First-principles data

Q: What does PBE0 give for spinel CoCr2O4 (space group Fd-3m)?
A: The volume of the conventional unit cell (Z = 8) is 577.9 Å³.

Q: What does PBEsol give for YHf2N3 (space group P-3m1)?
A: The cell volume V (Z = 1) is 73.17 Å³ and the volume per atom is 12.19 Å³.

Q: What does PBEsol give for LaPt3B (space group P4mm)?
A: The cell volume is 81.76 Å³ and the number of formula units Z is 1.

Task: estimate the PET-MAD-S 1.6 (machine-learned potential) result for MoCaBa2O6 (space group I4/m, no. 87).
Answer: volume of the conventional unit cell (20 atoms) 294.7 Å³ and volume per atom 14.73 Å³

Q: What does BLYP give for InGa4 (space group C2/m, no. 12) (remark: doubtful: it relaxed to a cell whose proportions differ from the given one's by over 8%)?
A: The conventional cell volume is 256.6 Å³ and the number of formula units Z is 2.

Task: estimate the r2SCAN result for LaLiO2 (space group P21/c, no. 14).
Answer: unit cell volume (16 atoms) 209.3 Å³ and volume per atom 13.08 Å³

Task: estimate the PBE+U result for GdMgGe2 (space group I41/amd, no. 141).
Answer: unit cell volume (Z = 8) 697.6 Å³

Q: What does PBEsol give for PdAg2H4 (space group I4/mmm, no. 139)?
A: The unit cell volume is 141.8 Å³, the number of formula units Z is 2 and the volume per atom is 10.13 Å³.

Task: estimate the PBEsol result for SnAgPdSb (space group P3m1, no. 156).
Answer: unit cell volume (4 atoms) 85.64 Å³

Task: estimate the MACE-MPA-0 (machine-learned potential) result for Al2ScLaO6 (space group P4/nbm, no. 125).
Answer: unit cell volume (20 atoms) 209.3 Å³

Q: What does r2SCAN give for TiSiC2 (space group P3m1, no. 156)?
A: The cell volume V (4 atoms) is 46.67 Å³ and the volume per atom is 11.67 Å³.

Task: estimate the r2SCAN result for NaSnF5 (space group C2/c).
Answer: unit-cell volume (Z = 4) 437.6 Å³